Simulation summary

We ran r2SCAN on the indium gallium nitride In4GaN5 in Imm2, no. 44 and found that its cell volume is 293.6 Å³ and its number of formula units Z is 2.
We ran PET-MAD-S 1.6 (machine-learned potential) on Pb4ZnS2Te3 in R3m and found that its unit cell volume (hexagonal axes) is 1131 Å³ and its number of formula units Z is 3.
We ran BEEF-vdW on Zn3Al3Ga2 in R-3m and found that its unit cell volume (hexagonal axes) is 401.2 Å³ and its number of formula units Z is 3.
When ZnInSiN3 in Cc, no. 9 is calculated with LDA, the unit cell volume is 276.8 Å³ and the number of formula units Z is 4.
We ran HISS on intermetallic HfTi4W in Cmmm, no. 65 and found that its unit-cell volume is 215.1 Å³, its number of formula units Z is 2 and its volume per atom is 17.92 Å³.
We ran r2SCAN on Pb3(B3O7)(NO3) in Pnma and found that its unit-cell volume is 926.2 Å³ and its number of atoms in the cell is 68.
We ran HSE06 on Ca2TaNO3 in Cmcm, no. 63 and found that its unit cell volume is 380.9 Å³, its number of formula units Z is 4 and its volume per atom is 13.60 Å³.
We ran PET-OMat-S (machine-learned potential) on Cu4PbGeS4Se2 in Cm and found that its unit cell volume is 508.3 Å³, its number of atoms in the cell is 24 and its volume per atom is 21.18 Å³.